DFT results

Formula	Symmetry	System	Theory	Remark	Result
monoclinic CdHg₄Se₂Te₃	#12	at 6 GPa	PBEsol	-	density of states within about 0.2 eV of the Fermi level 0.461 states/eV per atom
orthorhombic KPO₂F₂	#62	-	r2SCAN	-	electrons per atom (filled shells, K 3p) 6.0; band centre from the valence band top (filled shells, K 3p) -10.36 eV; electrons per atom (filled shells, P 3p) 1.1; band centre from the valence band top (filled shells, P 3p) -4.51 eV; electrons per atom (filled shells, O 2p) 5.0; band centre from the valence band top (filled shells, O 2p) -1.56 eV
monoclinic Sr₂ScMoO₆	#12	-	r²SCAN+U	-	mean Bader charge (Sr) 1.63 e; mean Bader charge (Sc) 2.09 e; mean Bader charge (Mo) 2.66 e; mean Bader charge (O) -1.33 e
TlSe-type KInS₂	#140	at 300 K	r2SCAN	-	median speed (heat carriers along the worst direction) 1.4 km/s; median lifetime (heat carriers along the worst direction) 8.0 ps
CaZr2TeO8	Cmmm	Ho on Ca's site, in the growth that favours it most	r²SCAN with HSE06 band edges	-	formation energy with Fermi level in mid gap -0.09 eV
orthorhombic LuNiSi₂	#63	-	r2SCAN	-	superconducting gap 0.039 meV; London penetration depth 47 nm; coherence length 2600 nm; Sommerfeld coefficient with phonon enhancement 4.1 mJ/(K² mol of formula units); states of both spins at Fermi level 0.32 per eV per atom; plasma energy 4.9 eV
orthorhombic TiTaNi₂Al₄	#25	-3% uniaxial strain along [001], other dimensions held	r2SCAN	-	density of states within about 0.2 eV of the Fermi level 0.639 states/eV per atom; energy relative to the unstrained cell 10.79 meV/atom; uniaxial stress, positive in tension -8.417 GPa
Heusler Co2MnGa	Fm-3m	+1% biaxial strain in the (111) plane	HSE06	doubtful	volume 13.8 Å³/atom
cubic Ti₂FeRh	#225	-	PBEsol	-	density 7.820 g/cm³; mean distance to the nearest neighbour 2.599 Å; lattice constant a 6.001 Å; mean distance from Rh to its 8 nearest neighbours 2.599 Å
monoclinic BaAsN	#12	-	r²SCAN+rVV10	-	states at the Fermi level per eV per atom of its element (Ba 5d) 0.31; states at the Fermi level per eV per atom of its element (As 4s) 0.007; states at the Fermi level per eV per atom of its element (As 4p) 0.65; states at the Fermi level per eV per atom of its element (N 2p) 0.26
tetragonal SrRhGe₃	#107	neutral strontium vacancy, 25-atom cell	PBEsol	-	density of states within about 0.4 eV of the Fermi level 0.472 states/eV per atom
tetragonal MgLi₂SnS₄	#111	-	evGW@r²SCAN	-	theoretical band gap 4.28 eV
LaPtSb	P3m1	-	rev-vdW-DF2	-	volume 25.3 Å³/atom
orthorhombic C₄H₄AgF₄N₂NbO	#64	-	r²SCAN+rVV10	-	hole mass (along a) 1.2 m_e; hole mass (along b) 2.9 m_e; hole mass (along c) 3.0 m_e
orthorhombic LaMgON	#26	-	HSE06	-	theoretical least direct gap 2.11 eV; theoretical band gap with spin-orbit coupling 1.98 eV
La2CoMnO6	C2/m	-	r2SCAN	-	density 6.94 g/cm³; energy above competing phases -22 meV/atom; cohesive energy 6.11 eV/atom